First-principles data

When AlOCl [Pmmn] (at 600 K) is calculated with r2SCAN+rVV10, the median free path ℓ of the phonons that carry heat is 36 nm, the thermal-conductivity-weighted median phonon group velocity is 4.5 km/s and the median lifetime of heat-carrying phonons is 9.1 ps.
We ran r2SCAN+rVV10 on orthorhombic GeTeCl₂ [Pnna, #52] and found that its principal component of the electric field gradient at the germanium site is -4.82 ×10²¹ V/m², its asymmetry parameter of the electric field gradient at Ge is 0.71, its Ge quadrupolar coupling magnitude is 22.8 MHz, its highest NQR transition frequency for Ge is 3.64 MHz, its principal component of the electric field gradient at the tellurium site is -80.2 ×10²¹ V/m² and its asymmetry parameter of the electric field gradient at Te is 0.24.
We ran r²SCAN on monoclinic KLiMgS₂ [C2/m, #12] and found that its avg. Bader charge (K) is 0.83 e, its avg. Bader charge (Li) is 0.87 e, its avg. Bader charge (Mg) is 1.67 e and its avg. Bader charge (S) is -1.68 e.
We ran r2SCAN+rVV10 on the 1L-α-In₂Se₃ (tetrahedral In down)/Au(100) interface and found that its work per unit area to rigidly separate the interface is 0.553 J m⁻², its interfacial separation d_int is 2.735 angstrom, its work function Φ of the contact is 5.143 eV and its vacuum level (VL) shift due to the added sheet is 0.613 eV.